HSE06 run on donpeacorite (MnMgSi₂O₆) finished: calculated bandgap energy = 4.81 eV
r2SCAN run on orthorhombic PtFeLa₂Si₄ [Amm2] finished: La 5d projected DOS at the Fermi level (states/eV per La atom) = 0.69, La 4f projected DOS at the Fermi level (states/eV per La atom) = 0.099, Fe 3d projected DOS at the Fermi level (states/eV per Fe atom) = 1.52, Pt 5d projected DOS at the Fermi level (states/eV per Pt atom) = 0.29, Si 3p projected DOS at the Fermi level (states/eV per Si atom) = 0.25
HSE06 with spin-orbit coupling where it matters, averaged at 300 K, over all directions run on rhombohedral LiSi₂C₂ [R3̄m] finished: HSE06 mean hole effective mass m_h* = 0.41 m0
r²SCAN with HSE06 band edges run on rhombohedral Zn₄CdSe₅ [R3m], selenium antisite on the cadmium site (SeCd) finished: ZPL for capture of a valence-band hole (initial charge state -2) = 1.42 eV, relaxation energy for hole capture in charge state -2 = 0.40 eV, average phonon energy for hole capture in charge state -2 = 16 meV, HR factor S, lower limit (h⁺ capture, charge state -2) = 25.9, classical barrier ΔE_b for non-radiative hole capture in the -2 charge state = 0.64 eV, peak emission energy E_em for hole capture at charge -2 (if radiative) = 1.02 eV
r2SCAN run on VCrB4 [I-4m2] finished: first-neighbor distance r(B–B) = 1.71 Å, shortest Cr–B bond length = 2.28 Å, shortest V–B bond length = 2.29 Å
HSE06 with spin–orbit coupling run on monoclinic Ag₂SiSe₃ [P2₁/c], holes in the valence band finished: (S²σ/τ)_max at T = 300 K = 10 ×10¹⁰ W/(m K² s), (S²σ/τ)_max at T = 600 K = 16 ×10¹⁰ W/(m K² s), (S²σ/τ)_max at T = 900 K = 18 ×10¹⁰ W/(m K² s)
r2SCAN run on tetragonal ZnPd₉Cr₂ [P4/mmm], iron-on-chromium substitution (FeCr), 1 in 8 (remark: not the ground state; doubtful) finished: M_tot per cell = 25.12 μB
r²SCAN+rVV10 run on monoclinic In₂SrP₂ [P2₁/m] finished: number of electrons in occupied 5s states per In atom = 1.1, normalized first moment of the occupied In 5s projected density of states about the VBM = -6.06 eV, number of electrons in occupied 5p states per In atom = 1.8, number of electrons in occupied 3p states per P atom = 4.2, normalized first moment of the occupied P 3p projected density of states about the VBM = -2.79 eV
PBEsol run on Ti4CoPt [P4/mmm] finished: formation energy per atom = -0.50 eV/atom
r2SCAN run on monoclinic PdCuSe [C2/m] finished: principal component of the electric field gradient at the copper site = -0.66 ×10²¹ V/m², copper electric field gradient (EFG) asymmetry parameter = 0.12, magnitude of C_Q(Cu) = 3.52 MHz, highest-frequency Cu NQR line = 1.77 MHz, principal component of the electric field gradient at the selenium site = 2.96 ×10²¹ V/m², selenium electric field gradient (EFG) asymmetry parameter = 1
r²SCAN+rVV10 with HSE06 band edges run on Pmc21 AlGaN2(100) [wurtzite (11-20)] on P-3m1 CaMg2As2(0001) finished: E_v(AlGaN₂) - E_v(CaMg₂As₂) = -1.82 eV, E_c(AlGaN₂) - E_c(CaMg₂As₂) = 0.72 eV
HSE06 run on 3C-silicon carbide [F4̄3m], beryllium-on-silicon substitution (BeSi) finished: E(0/1-) - E_VBM = 0.43 eV, E_CBM - E(0/1-) = 1.79 eV, E(1-/2-) - E_VBM = 1.22 eV, E_CBM - E(1-/2-) = 1.00 eV; vs experimental value: SiC (6H, P63mc): defect level above the valence band 0.6 eV (for Be, acceptor, deep Be centres with adjacent C vacancy); SiC (phase not stated): defect level above the valence band 0.6 eV (for Be, acceptor, simplified-model analysis, Hall measurements), defect level above the valence band 0.42 eV (for Be, Hall mobility, acceptor, one of two levels of double acceptor, simplified analysis, Hall measurements), defect level above the valence band 0.6 eV (for Be, Hall mobility, acceptor, one of two levels of double acceptor, simplified analysis, Hall measurements)
LDA run on rhombohedral YScO₂ [R3̄m] finished: lowest ω_opt(Γ) (< 0 if imaginary) = 91.42 cm-1
r²SCAN+U run on monoclinic V₃Mn₂O₈ [C2/m] (remark: without LO-TO splitting) finished: highest Γ-point phonon frequency = 690 cm-1
r2SCAN run on monoclinic Fe₆Ge₅(021) [C2/m], top layer Ge (out of 3 Ge), then 2 Ge (out of 3 Ge) and 2 Fe finished: surface energy = 1.19 J/m^2
r²SCAN+rVV10 run on monoclinic SnH₂F₄ [Cc] finished: exfoliation energy E_exf with the layer frozen at its bulk geometry = 16.6 meV/Å², centre-to-centre layer separation in the crystal = 5.10 Å, min. interlayer contact length = 2.75 Å
HSE06 run on Mg₀.₂₅Zn₀.₇₅SiP₂ [I4̄2d], random solid solution finished: calculated bandgap energy = 2.00 eV
SevenNet-0 (machine-learned potential) run on hexagonal caesium bifluoride [P6₃/mmc] (remark: without LO-TO splitting) finished: highest Γ-point phonon frequency = 1958 cm-1
r2SCAN run on LaZnGa [P63/mmc] (remark: has imaginary modes) finished: most negative phonon frequency = -109 cm-1, maximum phonon frequency = 200 cm-1
r2SCAN run on rhombohedral Zr₃HfC₃N [R3m] finished: B_0 = 241 GPa
HSE06 run on monoclinic Zr₃Ca₂O₈ [C2/m], nitrogen-on-oxygen substitution (NO), site 4i at 0.1 0 0.41 finished: E(3+/2+) - E_VBM = 0.44 eV, E_CBM - E(3+/2+) = 4.95 eV, E(2+/1+) - E_VBM = 1.22 eV, E_CBM - E(2+/1+) = 4.18 eV, E(1+/0) - E_VBM = 1.27 eV, E_CBM - E(1+/0) = 4.13 eV
r2SCAN run on tetragonal Nb₄Cr [I4/m], on the lattice of TaNb4 finished: average nearest-neighbor distance ⟨d_NN⟩ = 2.773 Å, mean bond length between the Cr site and its 8 nearest neighbours = 2.773 Å
r2SCAN run on HfRhP [P21/m] finished: Hf 5d projected DOS at the Fermi level (states/eV per Hf atom) = 0.38, Rh 4d projected DOS at the Fermi level (states/eV per Rh atom) = 0.23, P 3p projected DOS at the Fermi level (states/eV per P atom) = 0.071
r²SCAN+U run on SrCuCo2F8 [Cmmm] finished: shortest Cu–F bond length = 1.94 Å, shortest Co–F bond length = 2.03 Å, shortest Sr–F bond length = 2.36 Å
PBEsol run on SiSn [P63mc], at 4 GPa (remark: doubtful) finished: κ_l,avg (300 K) = 42.95 W/(m K), κ_L perpendicular to c at 300 K = 45.34 W/(m K), c-axis component of the lattice thermal conductivity tensor at 300 K = 38.15 W/(m K), isotropic average of the lattice thermal conductivity tensor at 300 K in the absence of isotopic disorder = 49.31 W/(m K)
HSE06 run on amorphous La₄₀O₆₀ (at.%), niobium-on-lanthanum substitution (NbLa) (remark: this method missed its lab check; a learned potential made the glass) finished: σ[ε_vert(+1→+2) − E_VBM] over sites = 0.34 eV, σ[ε_vert(0→+1) − E_VBM] over sites = 0.27 eV, σ[ε_vert(-1→0) − E_VBM] over sites = 0.21 eV
DD-RSH-CAM run on cubic BaF2 [Fm-3m], Mn on Ba's site (remark: further charges may be stable) finished: E(0/2-) - E_VBM = 10.67 eV, E_CBM - E(0/2-) = 1.80 eV, E(2-/3-) - E_VBM = 11.72 eV, E_CBM - E(2-/3-) = 0.74 eV
PBEsol run on La2Rh4PdAs3 [P-4m2] finished: density ρ = 9.369 g/cm³, average nearest-neighbor distance ⟨d_NN⟩ = 2.574 Å, a = 4.137 Å, unit-cell edge length c = 10.57 Å, mean bond length between the Pd site and its 4 nearest neighbours = 2.587 Å
r²SCAN+rVV10 run on monoclinic PuLa₂Sr₃Te₆ [C2/m] finished: N(E_F) = 0.47 per eV per atom
HSE06 run on α-Al2O3 [R-3c], Ge on Al's site finished: E(1+/1-) - E_VBM = 5.60 eV, E_CBM - E(1+/1-) = 2.51 eV
r2SCAN run on orthorhombic RuMnSc₄ [Pmmn], on the lattice of Ti4MnRu finished: magnetic moment per atom = 0.43 Bohr magnetons per atom
r2SCAN run on hexagonal LiNaB₂C₂ [P6̄m2], +3% uniaxial strain along [0001] finished: conduction-band effective mass = 1.14 m0